DFT results

intermetallic Ti₃NbZn₂ [P4/mmm, tetragonal]
functional: r2SCAN meta-GGA
elastic modulus c11: 136 GPa
elastic modulus c12: 107 GPa
elastic modulus c13: 88.4 GPa
elastic modulus c33: 162 GPa
elastic modulus c44: 61.0 GPa
elastic modulus c66: 86.9 GPa

lanthanum tin iodide La₅Sn₃I [P6₃/mcm, hexagonal]
functional: r2SCAN meta-GGA
elastic modulus c11: 106 GPa
elastic modulus c12: 38.5 GPa
elastic modulus c13: 29.7 GPa
elastic modulus c33: 70.9 GPa
elastic modulus c44: 29.7 GPa